1. OsPS (P2_1/c): r2SCAN+SOC (remark: The undoped crystal's own electrons and holes change the coefficient by 10 μV/K or more up to 10¹⁹ per cm³ at 900 K, and the second set's often at heavier doping and lower temperature too. Those values hang on the gap, and on giving electrons and holes the same relaxation time. r2SCAN usually makes a gap too narrow. HSE06 gives these bands a gap of 1.56 eV) undoped Seebeck coefficient (best conducting, 600 K) -220 μV/K, undoped Seebeck coefficient (best conducting, 900 K) -185 μV/K, undoped Seebeck coefficient (second, 600 K) 475 μV/K, undoped Seebeck coefficient (second, 900 K) 382 μV/K, undoped Seebeck coefficient (third, 600 K) -173 μV/K, undoped Seebeck coefficient (third, 900 K) -174 μV/K
2. AuInSe2 (I-42m): r2SCAN+SOC undoped Seebeck coefficient (a, 900 K) -803 μV/K, undoped Seebeck coefficient (c, 900 K) -52 μV/K
3. BaRh2B2 (I4/mmm): r2SCAN+SOC (remark: The undoped crystal's own electrons and holes change the coefficient by 10 μV/K or more up to 10²¹ per cm³ at 300 K, up to 10²¹ at 600 K and up to 10²¹ at 900 K, and the second set's often at heavier doping and lower temperature too. Those values hang on the overlap, and on giving electrons and holes the same relaxation time. r2SCAN can close a real gap) undoped Seebeck coefficient (a, 300 K) 20 μV/K, undoped Seebeck coefficient (a, 600 K) 28 μV/K, undoped Seebeck coefficient (a, 900 K) 30 μV/K, undoped Seebeck coefficient (c, 300 K) -12 μV/K, undoped Seebeck coefficient (c, 600 K) -27 μV/K, undoped Seebeck coefficient (c, 900 K) -43 μV/K
4. InAsS3 (Cmc2_1): HSE06+SOC undoped Seebeck coefficient (a, 900 K) -291 μV/K, undoped Seebeck coefficient (b, 900 K) -854 μV/K, undoped Seebeck coefficient (c, 900 K) 266 μV/K
5. CaCu2Si2 (I4/mmm): r2SCAN+SOC (remark: The undoped crystal's own electrons and holes change the coefficient by 10 μV/K or more up to 10²¹ per cm³ at 300 K, up to 10²¹ at 600 K and up to 10²¹ at 900 K, and the second set's often at heavier doping and lower temperature too. Those values hang on the overlap, and on giving electrons and holes the same relaxation time. r2SCAN can close a real gap) undoped Seebeck coefficient (300 K) 1 μV/K, undoped Seebeck coefficient (600 K) 3 μV/K, undoped Seebeck coefficient (900 K) 4 μV/K
6. PdB2O4 (I-42d): r2SCAN+SOC (remark: The undoped crystal's own electrons and holes change the coefficient by 10 μV/K or more up to 10¹⁹ per cm³ at 900 K, and the second set's often at heavier doping and lower temperature too. Those values hang on the gap, and on giving electrons and holes the same relaxation time. r2SCAN usually makes a gap too narrow. HSE06 gives these bands a gap of 2.92 eV; The holes are so heavy that they may hop rather than move in bands, which the calculation assumes) undoped Seebeck coefficient (600 K) -735 μV/K, undoped Seebeck coefficient (900 K) -551 μV/K
7. Al2Te5 (I4/m): HSE06+SOC undoped Seebeck coefficient (a, 900 K) 146 μV/K, undoped Seebeck coefficient (c, 900 K) -458 μV/K
8. BaCaSn (Pnma): HSE06+SOC undoped Seebeck coefficient (c, 300 K) -945 μV/K, undoped Seebeck coefficient (c, 600 K) -521 μV/K, undoped Seebeck coefficient (c, 900 K) -374 μV/K
9. α-As2Se3: r2SCAN+SOC undoped Seebeck coefficient (900 K) -3 μV/K
10. CdO (P3m1): r2SCAN+SOC (remark: The undoped crystal's own electrons and holes change the coefficient by 10 μV/K or more up to 10¹⁹ per cm³ at 300 K, up to 10²⁰ at 600 K and up to 10²⁰ at 900 K, and the second set's often at heavier doping and lower temperature too. Those values, of which some even have their sign reversed, hang on the gap, and on giving electrons and holes the same relaxation time. r2SCAN usually makes a gap too narrow) undoped Seebeck coefficient (300 K) -158 μV/K, undoped Seebeck coefficient (600 K) -115 μV/K, undoped Seebeck coefficient (900 K) -99 μV/K
11. ScCoC2 (P4/nmm): r2SCAN+SOC (remark: The undoped crystal's own electrons and holes change the coefficient by 10 μV/K or more up to 10²⁰ per cm³ at 300 K, up to 10²¹ at 600 K and up to 10²¹ at 900 K, and the second set's often at heavier doping and lower temperature too. Those values, of which some even have their sign reversed, hang on the overlap, and on giving electrons and holes the same relaxation time. r2SCAN can close a real gap) undoped Seebeck coefficient (a, 300 K) -7 μV/K, undoped Seebeck coefficient (a, 600 K) -5 μV/K, undoped Seebeck coefficient (a, 900 K) -1 μV/K, undoped Seebeck coefficient (c, 300 K) -12 μV/K, undoped Seebeck coefficient (c, 600 K) -22 μV/K, undoped Seebeck coefficient (c, 900 K) -29 μV/K
12. CoGa3 (P4_2/mnm): r2SCAN+SOC (remark: The undoped crystal's own electrons and holes change the coefficient by 10 μV/K or more up to 10²¹ per cm³ at 300 K, up to 10²¹ at 600 K and up to 10²¹ at 900 K, and the second set's often at heavier doping and lower temperature too. Those values, of which some even have their sign reversed, hang on the overlap, and on giving electrons and holes the same relaxation time) undoped Seebeck coefficient (300 K) -5 μV/K, undoped Seebeck coefficient (600 K) -16 μV/K, undoped Seebeck coefficient (900 K) -31 μV/K
13. PdSnS (Pca21): HSE06+SOC undoped Seebeck coefficient (a, 300 K) -463 μV/K, undoped Seebeck coefficient (a, 600 K) -287 μV/K, undoped Seebeck coefficient (a, 900 K) -217 μV/K, undoped Seebeck coefficient (b, 600 K) 88 μV/K, undoped Seebeck coefficient (b, 900 K) 71 μV/K
14. BaSrGaGeN (P2_1/m): HSE06+SOC undoped Seebeck coefficient (best conducting, 300 K) 507 μV/K, undoped Seebeck coefficient (best conducting, 600 K) 308 μV/K, undoped Seebeck coefficient (best conducting, 900 K) 234 μV/K, undoped Seebeck coefficient (second, 300 K) -471 μV/K, undoped Seebeck coefficient (second, 600 K) -312 μV/K, undoped Seebeck coefficient (second, 900 K) -262 μV/K
15. monoclinic Cu2SiS3: r2SCAN+SOC (remark: The undoped crystal's own electrons and holes change the coefficient by 10 μV/K or more up to 10¹⁹ per cm³ at 900 K, and the second set's often at heavier doping and lower temperature too. Those values hang on the gap, and on giving electrons and holes the same relaxation time. r2SCAN usually makes a gap too narrow. HSE06 gives these bands a gap of 1.75 eV) undoped Seebeck coefficient (600 K) -271 μV/K, undoped Seebeck coefficient (900 K) -241 μV/K
16. NdPdAs (P63/mmc): r2SCAN+SOC (remark: The undoped crystal's own electrons and holes change the coefficient by 10 μV/K or more up to 10²⁰ per cm³ at 300 K, up to 10²¹ at 600 K and up to 10²¹ at 900 K, and the second set's often at heavier doping and lower temperature too. Those values, of which some even have their sign reversed, hang on the overlap, and on giving electrons and holes the same relaxation time. r2SCAN can close a real gap. In the DFT code and without spin-orbit coupling, HSE06 gives these bands no gap) undoped Seebeck coefficient (a, 300 K) -1 μV/K, undoped Seebeck coefficient (a, 600 K) 0 μV/K, undoped Seebeck coefficient (a, 900 K) 3 μV/K, undoped Seebeck coefficient (c, 300 K) -46 μV/K, undoped Seebeck coefficient (c, 600 K) -86 μV/K, undoped Seebeck coefficient (c, 900 K) -112 μV/K